formula & space group & functional & result \\
\hline
PbGeAs2 & R3m & PBE+D3(BJ) & unit cell volume (hexagonal axes) 360.0 Å³; number of atoms in the cell 12 \\
Ta3As & Pm-3n & hybrid DFT (HSE06) & unit cell volume (8 atoms) 134.5 Å³ \\
NaF & P63/mmc & DFT (PBEsol) & unit cell volume 60.17 Å³; number of atoms in the cell 4; volume per atom 15.04 Å³ \\
KMg4As3 & R-3m & r2SCAN+D3(BJ) & unit cell volume (hexagonal axes, 24 atoms) 587.8 Å³; volume per atom 24.49 Å³ \\
ZnSb2Te & R3m & PET-OMAD-S+D3(BJ) (machine-learned potential) & unit cell volume (hexagonal axes, 12 atoms) 345.1 Å³; volume per atom 28.76 Å³ \\
Ag4PbGeSe2Te4 & Cm & PET-MAD-S 1.6 (machine-learned potential) & unit cell volume (Z = 2) 705.5 Å³ \\
LiYTe2 & P2/m & DFT (r2SCAN) & unit cell volume 249.8 Å³; number of formula units Z 2 \\
WPtNi2 & I-4m2 & DFT (r2SCAN) & unit cell volume 102.8 Å³; number of formula units Z 2 \\
SnGe7 & P3m1 & DFT (PBEsol) & unit cell volume 194.5 Å³; number of formula units Z 1 \\
Nb2Mo2C3 & C2/m & DFT (r2SCAN) & unit cell volume (Z = 2) 169.8 Å³ \\
LiNiAl2 & Fm-3m & WC & unit cell volume (16 atoms) 200.6 Å³ \\
Y2Ni8SiGe & Immm & DFT (r2SCAN) & unit cell volume 324.7 Å³; number of formula units Z 2 \\
CaTiO3 & Amm2 & PBE+U & unit cell volume (10 atoms) 119.8 Å³; volume per atom 11.98 Å³ \\
Y4NiCu3 & P4/mmm & optB86b-vdW & unit cell volume (Z = 1) 160.3 Å³ \\
GdPd2Ga3 & P6/mmm & DFT (r2SCAN) & unit cell volume (6 atoms) 104.7 Å³ \\
Cs2KCuF6 double perovskite & - & OFR2 & unit cell volume 700.1 Å³; number of formula units Z 4 \\
InGaSSe & P-6m2 & DFT-LDA & unit cell volume (8 atoms) 193.7 Å³; volume per atom 24.22 Å³ \\
Cu2HgSnS2Se2 & P1 & DFT (PBEsol) & unit cell volume (Z = 2) 359.3 Å³; volume per atom 22.45 Å³ \\
YScTa2O8 & P2 & SevenNet-0+D3(BJ) (machine-learned potential) & unit cell volume (12 atoms) 148.2 Å³ \\
ScTaPd2Ga2 & Pmc21 & DFT (PBEsol) & unit cell volume 192.9 Å³; number of atoms in the cell 12; volume per atom 16.08 Å³ \\
Ba2Au3Pb5 & Ibam & DFT (r2SCAN) & unit cell volume 1208 Å³; number of formula units Z 4 \\
TiNi2Si2Bi & Pmmm & DFT (r2SCAN) & unit cell volume (18 atoms) 284.9 Å³; volume per atom 15.83 Å³ \\
GaAlP2 & P-4m2 & DFT (PBE) & unit cell volume 83.49 Å³; number of formula units Z 1 \\
Sr3Y4O9 & R3 & SevenNet-0 (machine-learned potential) & unit cell volume (hexagonal axes) 795.3 Å³; number of formula units Z 3 \\